We ran r²SCAN on CoTe2Th3 in Cmcm (remark: the magnetic order is undecided) and found that its total spin moment per formula unit is 0.00 μB.
When CFeGaLa2 in P4/mmm is calculated with rMS-RPBEl (remark: another spin order may be lower), the total spin moment per formula unit is 0.76 μB.
When As3Ir4MnNd2 in P-4m2 is calculated with MGGAC (remark: another spin order may be lower), the total spin moment per formula unit is 10.27 μB.
We ran HSE06 on Be2F5Rb in P321 and found that its total spin moment per formula unit is 0.00 μB.